First-principles data

Crystal & Space group & Functional & Result \\
\hline
CrTh3N6 & Cmc21 & r²SCAN + spin-orbit coupling & valence spin splitting 41 meV; conduction spin splitting 12 meV \\
Ni$_7$Si & Fm$\bar{3}$m, cubic & r²SCAN & nearest neighbours (Ni–Ni) 2.46 Å; nearest neighbours (Ni–Si) 2.46 Å \\
PbMgP$_2$ & I$\bar{4}$2d, tetragonal & vdW-DF-cx & formation energy -0.1 eV/atom \\
ZnBaSe$_2$ & Pnma, orthorhombic & r²SCAN+rVV10 & mean Bader basin volume (Ba) 27.9 Å³; mean Bader basin volume (Zn) 15.4 Å³; mean Bader basin volume (Se) 36.1 Å³ \\